{"compound": "C16H12CoN2O4", "space_group": "Cc", "method": "r²SCAN+rVV10", "site-projected magnetic moment of Co [μ_B]": 2.42}
{"compound": "Ti5S2", "space_group": "C2/c", "method": "r²SCAN", "principal EFG component Vzz at the S site [×10²¹ V/m²]": 2.62, "ηQ(S)": 0.49, "absolute value of the nuclear quadrupole coupling constant of sulfur [MHz]": 4.40, "frequency of the uppermost S NQR line [MHz]": 2.29}
{"compound": "Li8TaNb7O24", "space_group": "R3", "system": "Mn_Li, Wyckoff position 3a (0, 0, 0.5)", "method": "r²SCAN with HSE06 band edges", "remark": "further charges may be stable", "unpaired electron count at charge +5": 1, "unpaired electron count at charge +3": 3, "unpaired electron count at charge +2": 4, "unpaired electron count at charge +1": 5, "unpaired electron count at charge 0": 4}
{"compound": "SrMgGe", "space_group": "Pnma", "system": "Al_Mg", "method": "r²SCAN with HSE06 band edges", "remark": "further charges may be stable", "(0/+) thermodynamic transition level above the valence band edge [eV]": 0.39, "(0/+) thermodynamic transition level below the conduction band edge [eV]": 0.01}
{"compound": "Ba2CuSb2", "space_group": "C2/m", "method": "r²SCAN+rVV10", "bulk modulus B0 [GPa]": 42}
{"compound": "V4AlSn", "space_group": "Cmmm", "method": "r²SCAN", "spectral reflectance R(λ) at 450 nm [%]": 53, "spectral reflectance R(λ) at 550 nm [%]": 54, "spectral reflectance R(λ) at 633 nm [%]": 52, "spectral reflectance R(λ) at 650 nm [%]": 53}
{"compound": "AlSbO4", "space_group": "Cmmm", "system": "temperature: 300", "method": "r²SCAN", "κL along the highest-κ direction at room temperature (r2SCAN, BTE) [W/mK]": 57.86, "direction-averaged phonon thermal conductivity of the isotopically pure crystal at room temperature from the Boltzmann transport equation with r2SCAN [W/mK]": 44.65, "4-phonon to total scattering rate ratio for heat-carrying modes (phonon BTE, r2SCAN, 300 K) [%]": 2.5, "r2SCAN BTE mean free path Λ50 at 50% thermal conductivity accumulation at room temperature [nm]": 72.4, "r2SCAN-BTE κl ∥ a at room temperature [W/mK]": 28.42, "lattice thermal conductivity along the b axis at room temperature (BTE, r2SCAN) [W/mK]": 46.25}
{"compound": "gamma-Si3N4", "method": "r²SCAN", "calculated Kane energy EP of the lowest direct interband transition [eV]": 0.01}
{"compound": "CuHgNiF6", "space_group": "P42nm", "method": "r²SCAN+U", "formation energy relative to the convex hull [meV atom⁻¹]": 53, "ρ [g/cm^3]": 6.29, "heat of formation with spin-orbit effects included [eV per atom]": -1.879}
{"compound": "LiBeP", "space_group": "P4/nmm", "system": "(001)-oriented surface, Li-terminated, with P beneath, from the bulk band edges", "method": "r²SCAN", "conduction band minimum below the vacuum level [eV]": 1.63}
{"compound": "Li2MgPt2O6", "space_group": "C2/m", "method": "r²SCAN", "formation energy relative to the convex hull [meV atom⁻¹]": 38, "E_coh per atom [eV per atom]": 4.54, "ρ [g/cm^3]": 7.53, "heat of formation with spin-orbit effects included [eV per atom]": -1.534}
{"compound": "amorphous La2O3", "system": "Ca on La's site, mean over sites", "method": "HSE06", "remark": "this method missed its lab check; a learned potential made the glass; only 1 of 6 sites gave a value", "vertical CTL (-1 → 0) vs. VBM [eV]": -0.06, "vertical charge transition level below the CBM, charge -1 to 0 [eV]": 4.88}
{"compound": "CaYSeS", "space_group": "R3m", "method": "HSE12s", "calculated E_gap [eV]": 0.00}
{"compound": "La2Pd4AuAl3", "space_group": "P-4m2", "method": "r²SCAN", "absorption cross section per unit volume of a small sphere in water from 400 to 700 nm [μm²/μm³]": 26, "absorption cross section per unit volume of a small sphere in water from 700 to 1350 nm [μm²/μm³]": 5.0}
{"compound": "AuAsS", "space_group": "Pca21", "system": "Br_S", "method": "r²SCAN+rVV10 with HSE06 band edges", "zero-phonon line for hole capture in charge state 0 [eV]": 0.56, "lattice reorganization energy λ (h⁺ capture, initial q = 0) [eV]": 0.39, "mean phonon energy ħω for hole capture at q = 0 [meV]": 12, "Huang–Rhys factor (lower bound) for hole capture in the 0 charge state": 33.7, "ΔEb (classical, nonradiative hole capture, q = 0) [eV]": 0.02}
{"compound": "LaZrAgN", "space_group": "Cmcm", "system": "(100) biaxial strain, ε∥ = +2%, ε⊥ = 0", "method": "r²SCAN", "mean density of states in a window of roughly ±0.2 eV centred on EF [states/eV per atom]": 0.529, "total energy per atom referenced to zero strain [meV atom⁻¹]": 11.32, "half-trace of the in-plane stress tensor (compression negative) [GPa]": 4.534}